DFT results

At the BEEF-vdW level, Rb3KCu2As2 (Pm) shows a volume of the unit cell of 260.8 Å³ and a number of formula units Z of 1.

At the r2SCAN level, NaCd₂AlF₈ (sodium cadmium aluminum fluoride) (Cmmm) shows a unit-cell volume (24 atoms) of 320.6 Å³.

At the Stillinger-Weber (force field) level, Zn2STe (R3m) shows a unit-cell volume (hexagonal axes) of 291.4 Å³, a number of formula units Z of 3 and a volume per atom of 24.28 Å³.

At the SevenNet-0 (machine-learned potential) level, ZnSiO₃ (C2/m) shows a volume of the conventional unit cell of 195.8 Å³, a number of atoms in the cell of 20 and a volume per atom of 9.789 Å³.

At the r2SCAN level, BaSn₂Te₃ (barium tin telluride) (C2/c) shows a unit cell volume (24 atoms) of 989.6 Å³.

At the r2SCAN+rVV10 level, Cs₂GeO₃ (C2/m) shows a volume of the unit cell (Z = 4) of 570.0 Å³ and a volume per atom of 23.75 Å³.

At the MACE-MPA-0 (machine-learned potential) level, Mg4ZnO5 (I4/m) shows a cell volume V (20 atoms) of 194.8 Å³.

At the r2SCAN+D3(BJ) level, TeAsBr (C2/m) shows a unit-cell volume (Z = 4) of 343.1 Å³.

According to r2SCAN, HfZr₄Ge₄ (hafnium zirconium germanide) (P4₁2₁2) has a cell volume V (Z = 4) of 689.4 Å³.

According to PBEsol, ordered MgSe₀.₅Te₀.₅ (R-3m) has a unit cell volume (hexagonal axes) of 275.0 Å³ and a number of atoms in the cell of 12.

At the vdW-DF2 level, Sn₂Pb₅Si (tin lead silicide) (Pmm2) shows a unit cell volume (Z = 1) of 348.9 Å³ and a volume per atom of 43.62 Å³.

At the rVV10 level, Sn₄GeSSe₉ (Cm) shows a conventional cell volume of 780.2 Å³, a number of formula units Z of 2 and a volume per atom of 26.01 Å³.

At the PBEsol level, La5GaSe4 (I4/m) shows a unit-cell volume (Z = 2) of 556.9 Å³.

At the LDA level, In4Ga2P3As3 (Cm) shows a cell volume V of 592.4 Å³ and a number of atoms in the cell of 24.

According to PBEsol, NbTaAs₂P₂ (Cm) has a cell volume V of 399.5 Å³ and a number of formula units Z of 4.

According to HSE06+D3, C₂H₈FN₄O₄P (Cc) has a unit-cell volume (80 atoms) of 736.9 Å³.